| compound | symmetry | case | theory | remark | result |
|---|---|---|---|---|---|
| MgSO4 | Pnma | Li on Mg's site | r2SCAN with HSE06 band edges | further charges may be stable | transition level above valence band (0/-1) 1.85 eV; transition level below conduction band (0/-1) 5.99 eV |
| tetragonal BaS3(001) with a tetragonal SnO2(100) overlayer | - | - | r2SCAN+rVV10 | - | work of separation 1.01 J/m²; shortest distance across 2.59 Å; interface dipole 0.947 eV |
| KGaPu2Cl8 | P2/m | - | r2SCAN+U | - | calculated least direct gap 2.00 eV; calculated band gap with spin-orbit coupling 1.83 eV |
| TiS | P6_3/mmc, No. 194 | - | r2SCAN | - | lowest optical phonon at the zone centre (negative if imaginary) 244.4 cm⁻¹ |
| orthorhombic La3TaO7(100) with a tetragonal SmSF(001) overlayer | - | - | r2SCAN+rVV10 | - | work of separation 0.41 J/m²; shortest distance across 3.37 Å; interface dipole 1.76 eV |
| B2 Mo0.5W0.5 | Pm-3m, No. 221 | 1:1 superlattice | HSE06 | - | bulk modulus 310 GPa |
| ZnSnSSe | P63mc | - | GLLB-SC | - | mean electron mass 0.46 m_e |
| Hf2Ti4In2C | Immm, No. 71 | - | r2SCAN | - | electrons per atom (filled shells, In 5p) 2.7; band centre from the Fermi level (filled shells, In 5p) -2.46 eV; electrons per atom (filled shells, C 2p) 3.4; band centre from the Fermi level (filled shells, C 2p) -3.81 eV |
| Li4SeO5 | C2/c, No. 15 | O vacancy defect (Vac(O)), 8f site at (0.18, 0.33, 0.66), most favorable growth conditions for the defect | r2SCAN with HSE06 band edges | further charges may be stable | formation energy with Fermi level in mid gap 1.82 eV |
| SrSe2 | C2/c, No. 15 | - | r2SCAN+rVV10 | - | elastic constant (C11) 91.3 GPa; elastic constant (C12) 28.4 GPa; elastic constant (C13) 21.5 GPa; elastic constant (C22) 54.5 GPa; elastic constant (C23) 32.2 GPa; elastic constant (C33) 59.5 GPa |
| wolframite-type FeVO4 | P2/c | - | SevenNet-l3i5 (machine-learned potential) | - | lowest optical phonon at the zone centre (negative if imaginary) 123.9 cm⁻¹ |
| ordered Sr0.5Ca0.5S | R-3m, No. 166 | - | r2SCAN+rVV10 | - | shear modulus 39.4 GPa; Young's modulus 96.5 GPa; Poisson ratio 0.22; density 3.19 g/cm³; hydrostatic bulk modulus 58.4 GPa; universal anisotropy index 0.42 |